Calculated properties

Task: estimate the rev-vdW-DF2 result for HfZr2TaSe8 in #10.
Answer: cell volume 288.8 Å³ and number of formula units Z 1

Q: What does r²SCAN give for CrMn2Fe in #123?
A: The cell volume is 49.80 Å³ and the number of formula units Z is 1.

Task: estimate the r²SCAN result for orthorhombic cobalt ditelluride in #58.
Answer: cell volume (Z = 2) 134.2 Å³

Q: What does PET-OMat-S (machine-learned potential) give for antifluorite dimagnesium plumbide?
A: The cell volume (Z = 4) is 330.2 Å³ and the volume per atom is 27.52 Å³.